Calculated properties

With PET-MAD-S 1.6+D3(BJ) (machine-learned potential), we obtain for Al2Sc2YN5 (Imm2, no. 44) a volume of the unit cell of 216.2 Å³ and a number of atoms in the cell of 20.
With r2SCAN+rVV10, we obtain for TaSe2 (C2/m, no. 12) a volume of the unit cell of 397.4 Å³ and a number of formula units Z of 6.
With r2SCAN+U, we obtain for ScAu2NiO6 (C2/c, no. 15) a volume of the unit cell of 497.2 Å³ and a number of atoms in the cell of 40.
With r2SCAN+rVV10, we obtain for Hg2LiI (Cmcm, no. 63) a volume of the unit cell (16 atoms) of 449.8 Å³ and a volume per atom of 28.11 Å³.
Calculations on Al2GaAs3 (P3m1, no. 156) with DFT-PBEsol yield a volume of the unit cell of 137.9 Å³ and a number of atoms in the cell of 6.
Calculations on CdLi2GeSe2S2 (P1, no. 1) with DFT-HSE06 yield a volume of the unit cell of 185.8 Å³ and a number of atoms in the cell of 8.
With r2SCAN+rVV10, we obtain for AuNa3Ge5 (P-62m, no. 189) a volume of the unit cell (Z = 1) of 177.5 Å³.
With LDA+U, we obtain for H4FeO2Br2 (C2/m, no. 12) a volume of the unit cell of 222.5 Å³, a number of formula units Z of 2 and a volume per atom of 12.36 Å³.
With GFN1-xTB (tight binding), we obtain for ScB3N4 (Amm2, no. 38) a volume of the unit cell of 116.7 Å³, a number of atoms in the cell of 16 and a volume per atom of 7.296 Å³.
With r2SCAN+rVV10, we obtain for PdY2Sb2 (P-4m2, no. 115) a volume of the unit cell (5 atoms) of 130.8 Å³ and a volume per atom of 26.15 Å³.
With AM05, we obtain for Cd5PbTe6 (R3, no. 146) a volume of the unit cell (hexagonal axes, Z = 3) of 1316 Å³ and a volume per atom of 36.54 Å³.
Calculations on HfMn2Cu2Zn (Imm2) with MACE-MPA-0 (machine-learned potential) yield a volume of the unit cell of 164.9 Å³ and a number of atoms in the cell of 12.
Calculations on InAgSeTe (R3m, no. 160) with DFT-PBEsol yield a volume of the unit cell (hexagonal axes) of 359.5 Å³ and a number of atoms in the cell of 12.
With DFT (LDA), we obtain for Pt2PdCoN (P4/mmm, no. 123) a volume of the unit cell (5 atoms) of 62.32 Å³ and a volume per atom of 12.46 Å³.
Calculations on Zn4Cd3SSe6 (Cm, no. 8) with Stillinger-Weber (force field) yield a volume of the unit cell (28 atoms) of 681.6 Å³.
With RPBE, we obtain for AlNdGe (I4_1md, no. 109) a volume of the unit cell (12 atoms) of 276.4 Å³ and a volume per atom of 23.03 Å³.